Calculated properties

Crystal; Symmetry; Case; Method; Remark; Highest-frequency Γ mode without LO–TO splitting [cm⁻¹]
Cd2SSe; I41/amd; +1.5% biaxial strain in the (001) plane; DFT (PBEsol); without LO-TO splitting; 250
Se1 Sr3 Te2; P3̄m1; -; r²SCAN+rVV10; without LO-TO splitting; 169